Computed values

- Pt$_3$Te$_2$ (R32): r2SCAN volume of the unit cell (hexagonal axes) 319.0 Å³, number of formula units Z 3, volume per atom 21.26 Å³
- Sc2Zr5Cd9 (P4/mmm): r2SCAN volume of the unit cell 343.8 Å³, number of formula units Z 1
- BaAu$_2$O$_2$ (I4$_1$/amd): r2SCAN volume of the unit cell 383.2 Å³, number of atoms in the cell 20
- L12 Pd$_3$Fe: PBEsol volume of the unit cell (Z = 1) 55.97 Å³, volume per atom 13.99 Å³
- PbCdOCl$_2$ (P2$_1$/c): HSE06 volume of the unit cell (Z = 4) 471.7 Å³
- Sc$_{31}$InO$_{32}$(O$_2$)$_{16}$ (Cm): r2SCAN volume of the unit cell 2029 Å³, number of formula units Z 2, volume per atom 10.57 Å³
- Sc4FeTe (C2/c): r2SCAN volume of the unit cell (Z = 4) 527.8 Å³, volume per atom 21.99 Å³
- HfZrO$_4$ (P2$_1$/c): r2SCAN volume of the unit cell 268.1 Å³, number of atoms in the cell 24
- CrP4 (C2/c): r2SCAN volume of the unit cell (Z = 4) 310.8 Å³
- MgY$_2$Zn$_3$Cd (Cm): r2SCAN volume of the unit cell 293.8 Å³, number of formula units Z 2
- Ag2YInSe4 (I-4): revPBE volume of the unit cell (Z = 2) 493.9 Å³, volume per atom 30.87 Å³
- Mg$_2$Ga$_2$O$_5$ (C2/m): r2SCAN volume of the unit cell (Z = 16) 1423 Å³
- HfSiC2 (P-4m2): PBE volume of the unit cell 52.89 Å³, number of atoms in the cell 4
- Bi$_2$GeO$_5$ (Cmc2$_1$): r2SCAN volume of the unit cell 469.0 Å³, number of atoms in the cell 32
- Heusler TiFe2Sn (Fm-3m): PBE volume of the unit cell 223.4 Å³, number of formula units Z 4
- Gd3Ni3Sb4 (Fdd2): PBE+U volume of the unit cell 1740 Å³, number of formula units Z 8, volume per atom 21.75 Å³